Simulation summary

HSE06 gives an ordered Sn0.8Ge0.2Te(100) slab (space group I4, No. 79) (9.8 Å thick film) a mean distance to the nearest neighbour of 2.880 Å, a distance between the film's outermost nuclei of 8.966 Å and a shortest distance between two atoms of 2.689 Å.